Task: estimate the DFT (r2SCAN) result for 119Sn Mössbauer spectroscopy of Th$_{3}$Ni$_{3}$Sn$_{4}$ (space group I$\bar{4}$3d).
Answer: chemical isomer shift of tin relative to SnO$_{2}$ or CaSnO$_{3}$ 1.87 mm/s, Sn quadrupole splitting -0.41 mm/s, electric field gradient V$_{zz}$ at Sn 4.99 ×10²¹ V/m² and quadrupole asymmetry parameter for tin 0.00

Q: What does hybrid DFT (HSE06) give for Na$_{2}$Ce(CO$_{3}$)(PO$_{4}$) (space group P2$_{1}$/m)?
A: The highest Ce on-site moment magnitude within atom-centered spheres is 0.94 μ_B.

Task: estimate the HSE12s result for Co2AlSi2 (space group P-3m1).
Answer: volume per atom 12 Å³/atom

Q: What does DFT (r2SCAN) give for GaAlPSb (space group P3m1)?
A: The computed E$_{gap}$ is 0.7 eV.

Q: What does r2SCAN+U give for KMn$_{2}$O(HPO$_{4}$)(PO$_{4}$) (space group P2$_{1}$/m)?
A: The computed minimum direct band gap is 0.92 eV.

Task: estimate the DFT (r2SCAN) result for La$_{8}$Ga$_{2}$Al (space group C2/m).
Answer: unscreened free-electron (Drude) plasma energy 2.33 eV, minimum unscreened plasma energy over polarizations 1.86 eV, lowest plasmon frequency 10.62 eV, LSPR quality factor −ε′/ε″ (λ = 633 nm) 0.32, solar absorptance of an opaque sample 33 % and visible transmittance T$_{vis}$ at a film thickness of 10 nm 18 %

Task: estimate the DFT (r2SCAN) result for Ni9Sn2Ge (space group P4/mmm).
Answer: formation energy from the elements -0.2 eV/atom

Task: estimate the r2SCAN+rVV10 with HSE06 band edges result for Sn (100)/SiO$_{2}$ (100) (rutile type).
Answer: n-type Schottky barrier 2.05 eV

Task: estimate the DFT (r2SCAN) result for CaLaAuSn (space group F$\bar{4}$3m).
Answer: Sn 5s orbital occupancy per atom 1.5, centroid of the occupied Sn 5s PDOS (E$_{F}$ = 0) -7.31 eV, Sn 5p orbital occupancy per atom 3.4 and centroid of the occupied Sn 5p PDOS (E$_{F}$ = 0) -1.78 eV

Q: What does DFT (r2SCAN) give for MgPd$_{4}$Ag$_{4}$ (space group I4/mmm)?
A: The average net Bader charge per Mg atom is 1.60 e, the average net Bader charge per Pd atom is -0.29 e and the average net Bader charge per Ag atom is -0.11 e.

Q: What does r2SCAN+U give for BaLaBiCuO5 (space group P4mm)?
A: The absolute value of the spin moment μ$_{S}$ at the Cu site (SOC included) is 0.59 μ_B.

Task: estimate the r2SCAN with HSE06 band edges result for Pm on the Ga site in ordered Ga$_{0.5}$Al$_{0.5}$N (space group P3m1) (under the most favorable growth conditions for the defect).
Answer: E$_{form}$ (E$_{F}$ at midgap) 2.46 eV

Task: estimate the r2SCAN+rVV10 result for a PtSeS/PbFI heterobilayer.
Answer: interlayer binding energy per unit area 11.83 meV/Å² and interlayer distance 3.516 Å

Task: estimate the DFT (r2SCAN) result for Ba$_{2}$SrCaPd (space group P4/mmm).
Answer: Ba 5d partial density of states at the Fermi level per eV per Ba atom 0.87, Sr 4d partial density of states at the Fermi level per eV per Sr atom 0.90, Ca 3d partial density of states at the Fermi level per eV per Ca atom 0.30 and Pd 4d partial density of states at the Fermi level per eV per Pd atom 0.046

Task: estimate the DFT (r2SCAN) result for BaZnF$_{5}$ (space group Immm).
Answer: magnetic moment on the zinc atom 0.30 μ_B

Task: estimate the r2SCAN+SOC result for hole-type charge carriers in CaAgAsO$_{4}$ (space group Cmcm).
Answer: Seebeck coefficient α for a doping density of 1e+18/cm³ at 900 K 810 μV K⁻¹, Seebeck coefficient α for a doping density of 1e+19/cm³ at 900 K 612 μV K⁻¹, Seebeck coefficient α for a doping density of 1e+20/cm³ at 900 K 414 μV K⁻¹ and Seebeck coefficient α for a doping density of 1e+21/cm³ at 900 K 216 μV K⁻¹